Computed values

r2SCAN+U run on layered Li2MnO3 [#12] finished: shear modulus G = 91.3 GPa, Young modulus = 221 GPa, Poisson's ratio = 0.21, mass density = 3.93 g/cm³, bulk modulus B = 125 GPa, universal anisotropy factor A_U = 0.66 [experiment: density 3.9 g/cm³ (monoclinic)]